Calculated properties

barium orthogermanate [P2$_{1}$/c], mobile holes (h⁺) by r2SCAN + spin-orbit coupling → thermopower at 600 K for a doping level of 1e+18 cm⁻³ 769 μV K⁻¹, thermopower at 600 K for a doping level of 1e+19 cm⁻³ 571 μV K⁻¹, thermopower at 600 K for a doping level of 1e+20 cm⁻³ 374 μV K⁻¹, thermopower at 600 K for a doping level of 1e+21 cm⁻³ 184 μV K⁻¹
AlSiSe3 [P-31m], electrons by HSE06 + spin-orbit coupling → thermopower at 600 K for a doping level of 1e+18 cm⁻³ -382 μV K⁻¹, thermopower at 600 K for a doping level of 1e+19 cm⁻³ -203 μV K⁻¹, thermopower at 600 K for a doping level of 1e+20 cm⁻³ -129 μV K⁻¹, thermopower at 600 K for a doping level of 1e+21 cm⁻³ -96 μV K⁻¹
Cd$_{2}$OS [Cm], electron transport by r2SCAN + spin-orbit coupling (remark: The undoped crystal's own electrons and holes change the coefficient by 10 μV/K or more up to 10¹⁸ per cm³ at 900 K, and the second set's often at heavier doping and lower temperature too. Those values hang on the gap, and on giving electrons and holes the same relaxation time. r2SCAN usually makes a gap too narrow. HSE06 gives these bands a gap of 1.19 eV) → thermopower at 600 K for a doping level of 1e+18 cm⁻³ -310 μV K⁻¹, thermopower at 600 K for a doping level of 1e+19 cm⁻³ -142 μV K⁻¹, thermopower at 600 K for a doping level of 1e+20 cm⁻³ -48 μV K⁻¹
iron trigallide [P4$_{2}$/mnm], electron transport by r2SCAN + spin-orbit coupling (remark: The undoped crystal's own electrons and holes change the coefficient by 10 μV/K or more up to 10¹⁹ per cm³ at 600 K and up to 10²⁰ at 900 K, and the second set's often at heavier doping and lower temperature too. Those values hang on the gap, and on giving electrons and holes the same relaxation time. HSE06 gives these bands a gap of 0.94 eV) → thermopower at 600 K for a doping level of 1e+18 cm⁻³ -208 μV K⁻¹, thermopower at 600 K for a doping level of 1e+19 cm⁻³ -506 μV K⁻¹, thermopower at 600 K for a doping level of 1e+20 cm⁻³ -340 μV K⁻¹, thermopower at 600 K for a doping level of 1e+21 cm⁻³ -182 μV K⁻¹
Mg$_{2}$ZnS$_{3}$ [Cc], mobile holes (h⁺) by r2SCAN + spin-orbit coupling → thermopower at 600 K for a doping level of 1e+18 cm⁻³ 752 μV K⁻¹, thermopower at 600 K for a doping level of 1e+19 cm⁻³ 554 μV K⁻¹, thermopower at 600 K for a doping level of 1e+20 cm⁻³ 357 μV K⁻¹, thermopower at 600 K for a doping level of 1e+21 cm⁻³ 170 μV K⁻¹
K$_{3}$MoO$_{3}$(PO$_{4}$) [C2/m], mobile holes (h⁺) by r2SCAN + spin-orbit coupling (remark: The holes are so heavy that they may hop rather than move in bands, which the calculation assumes) → thermopower at 600 K for a doping level of 1e+18 cm⁻³ 757 μV K⁻¹, thermopower at 600 K for a doping level of 1e+19 cm⁻³ 558 μV K⁻¹, thermopower at 600 K for a doping level of 1e+20 cm⁻³ 359 μV K⁻¹, thermopower at 600 K for a doping level of 1e+21 cm⁻³ 152 μV K⁻¹
Ag4HgGe2S7 [Cc], electrons by r2SCAN + spin-orbit coupling → thermopower at 600 K for a doping level of 1e+18 cm⁻³ -362 μV K⁻¹, thermopower at 600 K for a doping level of 1e+19 cm⁻³ -179 μV K⁻¹, thermopower at 600 K for a doping level of 1e+20 cm⁻³ -59 μV K⁻¹
Ba$_{2}$SrWO$_{6}$ [C2/m], mobile holes (h⁺) by r2SCAN + spin-orbit coupling → thermopower at 600 K for a doping level of 1e+18 cm⁻³ 792 μV K⁻¹, thermopower at 600 K for a doping level of 1e+19 cm⁻³ 594 μV K⁻¹, thermopower at 600 K for a doping level of 1e+20 cm⁻³ 397 μV K⁻¹, thermopower at 600 K for a doping level of 1e+21 cm⁻³ 208 μV K⁻¹
vacancy-ordered double perovskite Cs2PtBr6 [Fm-3m], holes by r2SCAN + spin-orbit coupling (remark: The undoped crystal's own electrons and holes change the coefficient by 10 μV/K or more up to 10¹⁸ per cm³ at 900 K, and the second set's often at heavier doping and lower temperature too. Those values hang on the gap, and on giving electrons and holes the same relaxation time. r2SCAN usually makes a gap too narrow. HSE06 gives these bands a gap of 2.20 eV) → thermopower at 600 K for a doping level of 1e+18 cm⁻³ 807 μV K⁻¹, thermopower at 600 K for a doping level of 1e+19 cm⁻³ 609 μV K⁻¹, thermopower at 600 K for a doping level of 1e+20 cm⁻³ 412 μV K⁻¹, thermopower at 600 K for a doping level of 1e+21 cm⁻³ 221 μV K⁻¹
BiMg$_{2}$VO$_{6}$ [Cmcm], mobile holes (h⁺) by r2SCAN + spin-orbit coupling → thermopower at 600 K for a doping level of 1e+18 cm⁻³ 750 μV K⁻¹, thermopower at 600 K for a doping level of 1e+19 cm⁻³ 551 μV K⁻¹, thermopower at 600 K for a doping level of 1e+20 cm⁻³ 353 μV K⁻¹, thermopower at 600 K for a doping level of 1e+21 cm⁻³ 161 μV K⁻¹
BaYAuTe$_{2}$Se [Cmcm], electron transport by HSE06 + spin-orbit coupling → thermopower at 600 K for a doping level of 1e+18 cm⁻³ -534 μV K⁻¹, thermopower at 600 K for a doping level of 1e+19 cm⁻³ -338 μV K⁻¹, thermopower at 600 K for a doping level of 1e+20 cm⁻³ -160 μV K⁻¹, thermopower at 600 K for a doping level of 1e+21 cm⁻³ -53 μV K⁻¹
zinc metagermanate [Pnma], electron transport by r2SCAN + spin-orbit coupling → thermopower at 600 K for a doping level of 1e+18 cm⁻³ -409 μV K⁻¹, thermopower at 600 K for a doping level of 1e+19 cm⁻³ -218 μV K⁻¹, thermopower at 600 K for a doping level of 1e+20 cm⁻³ -73 μV K⁻¹